First-principles data

formula  symmetry  functional  mean atomic volume [Å^3/atom]
TaMoIrRh  Pmmm  rev-vdW-DF2  15.2
YCu5S4  Immm  DFT (r2SCAN)  16.4